Computed values

| Crystal | Space group | Case | Functional | Result |
|---|---|---|---|---|
| PdNi₃Ca₂Ge₄ | P4̄m2 | - | DFT (r2SCAN) | atomic volume 16.7 A^3/atom |
| TaCa₃O₆ | C2/m | +3% equibiaxial strain in (100) | DFT (PBEsol) | atomic volume 13.9 A^3/atom |
| In₂KCsI₈ | R3̄ | - | r2SCAN+rVV10 | formation energy -1.02 eV atom⁻¹ |
| La6SeS5 | C2/m | - | r2SCAN+rVV10 | La 5d orbital occupancy per atom 2.1; La 4f orbital occupancy per atom 0.2; DOS-weighted average of E − EF over occupied La 4f states -2.43 eV; Se 4p orbital occupancy per atom 4.4; DOS-weighted average of E − EF over occupied Se 4p states -4.37 eV; S 3p orbital occupancy per atom 4.5 |